[r²SCAN] filled skutterudite CeFe4As12: on-site magnetic moment m_Ce = 0.69 Bohr magnetons, on-site magnetic moment m_Fe = -0.24 Bohr magnetons
[r²SCAN] Tl3AgMn2Se6 (C2/m): on-site magnetic moment m_Ag = -0.10 Bohr magnetons, on-site magnetic moment m_Mn = 3.80 Bohr magnetons
[r²SCAN] Co4Al (I4/m): on-site magnetic moment m_Co = 1.73 Bohr magnetons, on-site magnetic moment m_Al = -0.06 Bohr magnetons
[r2SCAN+U] CsKPuBr6 (Cc): on-site magnetic moment m_Pu = 4.03 Bohr magnetons
[r2SCAN+U] CuMgMn3O8 (C2/m): on-site magnetic moment m_Cu = -0.95 Bohr magnetons
[r2SCAN+U] Cs2Sr2PuO6 (C2/m): on-site magnetic moment m_Pu = 2.19 Bohr magnetons
[r²SCAN] Y3NbCo8 (R3m): on-site magnetic moment m_Nb = -0.72 Bohr magnetons
[r2SCAN+U] RaWF6 (C2/m): on-site magnetic moment m_W = 0.93 Bohr magnetons